DFT results

With r²SCAN+rVV10, for the best-conducting or the mean polarisation, we obtain for Sr3Nb2O7 (I4/mmm) (wavelength: 633, thickness: 10) an energy of the lowest plasmon for the best-conducting or the mean polarisation of 1.94 eV.
With r²SCAN, for the best-conducting or the mean polarisation, we obtain for ZnAl3 (Pm-3m) (wavelength: 200, thickness: 10) an energy of the lowest plasmon for the best-conducting or the mean polarisation of 15.84 eV.
Calculations on Ca2MgAl2 (Immm, orthorhombic) with r²SCAN, for the best-conducting or the mean polarisation yield an energy of the lowest plasmon for the best-conducting or the mean polarisation of 11.13 eV.
Calculations on SrZn (P6_3/mmc, hexagonal) with r²SCAN, for the best-conducting or the mean polarisation yield an energy of the lowest plasmon for the best-conducting or the mean polarisation of 8.99 eV.